DFT results

crystal	symmetry	method	reflectance trough wavelength [nm]	dip reflectance [%]
HfNi2ZnAl4	I4/mmm	r2SCAN meta-GGA	480	44
IrAsO$_4$	I4$_1$md, No. 109	r2SCAN meta-GGA	640	21
Hf4AlSnN2	P-6m2	r2SCAN meta-GGA	570	48
Sc$_8$CSe$_3$S$_4$	R$\bar{3}$m, No. 166	r2SCAN meta-GGA	540	20